Formula; Symmetry; Method; Remark; Net magnetic moment [μB per formula unit]
La2CoFeO6; P4/mmm; LDA+U; another spin order may be lower; 5.70